(001)-oriented CaSnZn surface in Pnma, orthorhombic, 7.9 Å thick film by MACE-MPA-0 (machine-learned potential) -> specific surface energy 0.80 J/m²
(010)-oriented Mg₂NiRhSb₂ surface in Ibam, orthorhombic, 6.2 Å thick film by DFT (r2SCAN) -> specific surface energy 0.66 J/m²